First-principles data

Within DFT-r2SCAN, Yb2CuOsO6 (space group C2/m) is found to have a magnetic moment of 0.00 μB per atom.
Within r2SCAN+U, Ca3FeMoO7 (space group Cm) is found to have a magnetic moment of 0.00 μB per atom.
La2O2(O2) (space group C2/m) was studied in r2SCANh, where its magnetic moment equals 0.00 μB per atom.
TiMo2Co (space group Imm2) was studied in WC, where its magnetic moment equals 0.32 μB per atom.
GeB2O4 (space group Pbcn) was studied in DFT-r2SCAN, where its magnetic moment equals 0.00 μB per atom.
KAu8Ga14 (space group I4/mmm) was studied in r2SCAN+rVV10, where its magnetic moment equals 0.00 μB per atom.
Within r2SCAN+rVV10, Rb2NaZrCl6 (space group Fm-3m) is found to have a magnetic moment of 0.10 μB per atom.
Within DFT-r2SCAN, ScFePt2 (space group P4/mmm) is found to have a magnetic moment of 0.00 μB per atom.
Within rSCAN, MnRhPtSn (space group F-43m) is found to have a magnetic moment of 1.17 μB per atom.
TlMgPO4·6H2O (space group Pmn21) was studied in r2SCAN+rVV10, where its magnetic moment equals 0.00 μB per atom.
Co5InGa4 (space group P4/mmm) was studied in DFT-r2SCAN, where its magnetic moment equals 0.00 μB per atom.
GdCu4Ag (space group F-43m) was studied in DFT-r2SCAN, where its magnetic moment equals 0.00 μB per atom.
Within DFT-r2SCAN, CeIn5(BO3)6 (space group P-3) (remark: the magnetic order is undecided) is found to have a magnetic moment of 0.03 μB per atom.
Li2CrO2F (space group P-3m1) was studied in r2SCAN+U, where its magnetic moment equals 0.00 μB per atom.
C14H8N2O6U (space group P-1) was studied in r2SCAN+rVV10, where its magnetic moment equals 0.00 μB per atom.
Within r2SCAN+U, AgV2O6 (space group C2/c) is found to have a magnetic moment of 0.00 μB per atom.
Within BEEF-vdW, RaMnSeO6 (space group P312) (under 6 GPa) is found to have a magnetic moment of 0.33 μB per atom.
Within r2SCAN+U, RbAgNpBr6 (space group P-31c) is found to have a magnetic moment of 0.33 μB per atom.
Within r2SCAN+U, Ba2Ac2Fe4O11 (space group Cmmm) is found to have a magnetic moment of 0.00 μB per atom.
ZnInGeN3 (space group Cc) was studied in DFT-r2SCAN, where its magnetic moment equals 0.00 μB per atom.
Within DFT (LDA), ZrV2S2Se4 (space group C2/m) is found to have a magnetic moment of 0.17 μB per atom.
ZnInAsTe (space group R3m) was studied in r2SCAN+rVV10, where its magnetic moment equals 0.00 μB per atom.
Yb2S3 (space group Pnma) was studied in DFT-r2SCAN, where its magnetic moment equals 0.00 μB per atom.
Rh2FeGa (space group I4/mmm) was studied in DFT-r2SCAN, where its magnetic moment equals 1.13 μB per atom.